ZnTa2O6 (zinc tantalate) in P321 was studied in r2SCAN, where its average on-site force constant of Zn equals 142 N/m, its average on-site force constant of Ta equals 490 N/m and its average on-site force constant of O equals 229 N/m.

Sn-119 Mossbauer data on Au2AlSn2 in Cmc2_1 was studied in r2SCAN, where its average isomer shift relative to CaSnO3 or SnO2 equals 2.27 mm/s.

Within r²SCAN+rVV10 shifted to the HSE06 gap, BiTeBr in P63mc is found to have a n(E ⊥ c) at 589 nm of 3.90 and a RI at 589 nm (along c) of 3.40.

Within HSE06, a Cl substitutional on S in Cu3PS4 (copper thiophosphate) in Pmn2_1 (4b site (0.24, 0.67, 0.62)) (remark: further charges may be stable) is found to have a (0/1-) charge transition level above the VBM of 0.92 eV and a (0/1-) charge transition level below the CBM of 1.32 eV.

Within r2SCAN, Sr2YbTaO6 in P2_1/c (at a temperature of 300 K) is found to have a κ_ph of 3.5 W m⁻¹ K⁻¹, a lattice thermal conductivity without isotope scattering of 3.5 W m⁻¹ K⁻¹, a κ_lat (grain size 100 nm) of 2.6 W m⁻¹ K⁻¹, a lattice thermal diffusivity of 1.4 mm²/s, a heat capacity at constant volume (C_v) of 2.47 MJ/(m³ K) and a heat-capacity-weighted anharmonic linewidth (% of frequency) of 3.0.

spessartine (Mn3Al2Si3O12) was studied in HSE06, where its local spin moment on Mn equals 4.36 Bohr magnetons.

YPtGe in Pnma was studied in r2SCAN (remark: metallic, and in good metals electrons carry most of the heat), where its Pugh's ductility index (B/G) equals 2.18, its speed of longitudinal sound waves equals 4.55 km/s, its speed of sound (transverse waves) equals 2.43 km/s, its Debye sound velocity v_D equals 2.71 km/s, its Debye temperature T_D equals 301 K and its glass limit of κ_lat equals 0.73 W m⁻¹ K⁻¹.

Within r²SCAN+rVV10, amorphous (SiO2)0.59(BaO)0.28(MgO)0.13 (remark: a learned potential made the glass; this method failed its lab check; its conductivities tend to be low) is found to have a vibrational thermal conductivity at 100 K in the Allen–Feldman model of 0.327 W m⁻¹ K⁻¹, a vibrational thermal conductivity at 150 K in the Allen–Feldman model of 0.427 W m⁻¹ K⁻¹, a vibrational thermal conductivity at 200 K in the Allen–Feldman model of 0.497 W m⁻¹ K⁻¹, a vibrational thermal conductivity at 250 K in the Allen–Feldman model of 0.547 W m⁻¹ K⁻¹, a vibrational thermal conductivity at 400 K in the Allen–Feldman model of 0.636 W m⁻¹ K⁻¹ and a vibrational thermal conductivity at 500 K in the Allen–Feldman model of 0.669 W m⁻¹ K⁻¹.